Calculations on Ta2Nb3Mo2 (space group R-3m) with r2SCAN yield a plasma frequency of 6.09 eV, a rms Fermi velocity of 5.01 ×10⁵ m/s and a resistivity times mean free path of 7.25 ×10⁻¹⁶ Ω m².
Calculations on electrons in CaCuScSeS2 (space group Cmcm) with r2SCAN with spin–orbit coupling (remark: The undoped crystal's own electrons and holes change the coefficient by 10 μV/K or more up to 10¹⁸ per cm³ at 900 K, and the second set's often at heavier doping and lower temperature too. Those values hang on the gap, and on giving electrons and holes the same relaxation time. r2SCAN usually makes a gap too narrow. HSE06 gives these bands a gap of 1.64 eV) yield a Seebeck coefficient at 300 K (doping 1e+18 per cm³) of -521 μV/K, a Seebeck coefficient at 300 K (doping 1e+19 per cm³) of -325 μV/K, a Seebeck coefficient at 300 K (doping 1e+20 per cm³) of -146 μV/K and a Seebeck coefficient at 300 K (doping 1e+21 per cm³) of -44 μV/K.
Calculations on AgCu2TaTe4 (space group P-42m) (temperature: 300) with r2SCAN yield a lattice thermal conductivity in its best direction at 300 K by the Boltzmann equation in r2SCAN of 3.86 W/(m K), a mean lattice thermal conductivity with one isotope of each element at 300 K by the Boltzmann equation in r2SCAN of 3.43 W/(m K), a share of the heat-carrying phonons' scattering that is by four-phonon collisions at 300 K by the Boltzmann equation in r2SCAN of 10.4 %, a free path beyond which half of the heat is carried at 300 K by the Boltzmann equation in r2SCAN of 89.8 nm, a lattice thermal conductivity along a at 300 K by the Boltzmann equation in r2SCAN of 3.86 W/(m K) and a lattice thermal conductivity along b at 300 K by the Boltzmann equation in r2SCAN of 3.86 W/(m K).
Calculations on a dilute Sc solute in HfMoN2 (space group Pnma) with r2SCAN (remark: it replaces Hf) yield a heat of solution at saturation of -0.31 eV and a change of volume of -0.7 Å³ per solute atom.
With PBEsol, we obtain for CsMgSb (space group P4/nmm) a calculated band gap of 0.77 eV.
Calculations on NaLiBe2P2 (space group P-3m1) with LDA (remark: doubtful: it includes the strain energy of another functional's geometry) yield a formation energy of -0.52 eV/atom.
Calculations on Ca2CuGa3 (space group Pmm2) with r2SCAN yield a formation energy of -0.48 eV/atom.
Calculations on NdCrB4 (space group Pbam) with r2SCAN yield a mean Bader basin volume (Nd) of 15.9 Å³, a mean Bader basin volume (Cr) of 9.8 Å³ and a mean Bader basin volume (B) of 9.4 Å³.
Calculations on ZrMo5 (space group C2/m) with r2SCAN yield a bulk modulus of 228 GPa.
Calculations on In4SnSe8 (space group R3m) (T/K = 300) with r2SCAN+rVV10 yield a frequency below which heat is carried in 100 nm grains (50%) of 30 cm-1 and a frequency below which heat is carried in 100 nm grains (90%) of 93 cm-1.
Calculations on BiSb2S5 (space group R-3m) with r2SCAN+rVV10 yield a density of 4.77 g/cm³, an energy above competing phases of 177 meV/atom, a cohesive energy of 3.10 eV/atom and a states at Fermi level of 0.36 per eV per atom.
With r2SCAN+U, we obtain for Fe(PO4)F (space group C2/c) (T/K = 300) a lattice thermal conductivity within one 100 nm grain (a) of 4.2 W/(m K), a lattice thermal conductivity within one 100 nm grain (b) of 1.7 W/(m K) and a lattice thermal conductivity within one 100 nm grain (c) of 3.8 W/(m K).